Calculated properties

MACE-MPA-0 (machine-learned potential) gives orthorhombic Ga3AlAs3Sb (Amm2, No. 38) a formation energy from the elements of -0.31 eV per atom.
r2SCAN meta-GGA predicts that orthorhombic Sc3HfIr2 (Pmc2_1, No. 26) has a N(EF) of 0.94 per eV per atom.
r2SCAN meta-GGA predicts that crystalline AgW on amorphous Al2O3 with 2 O/nm² between them (remark: a learned potential made the glass; this method failed its lab check) has an effective work function (EWF) of 4.300 eV.
HSE06 hybrid DFT predicts that CuFeBr4 (I-4) has a calculated smallest direct gap of 2.12 eV.
r2SCAN meta-GGA predicts that rhombohedral Na2TlAgF6 (R3, No. 146) has an electron effective mass of 0.63 mₑ.
r2SCAN+rVV10 predicts that Sn2Bi (Fmmm) has a principal EFG component Vzz at the Bi site of -14.7 ×10²¹ V/m², a (Vxx − Vyy)/Vzz at the Bi site of 0.48, a Bi NQCC (absolute value) of 150 MHz and a max. NQR freq. (Bi) of 24.4 MHz.
r2SCAN meta-GGA gives the (110) surface of InGaAs2 (I-42d) (12.5 Å film) a surface energy γ of 0.64 J m-2.
PBEsol+DMFT at 600 K predicts that cubic BaSrMo2O6 (Fm-3m, No. 225) has a magnetic-ion share of the DMFT DOS at the gap edge where that share is smaller (0 if gapless or if a wide band sets the gap) of 0.00 %.